In [P63/mmc, hexagonal] by DFT (r2SCAN) => DOS(E_F) 0.39 per eV per atom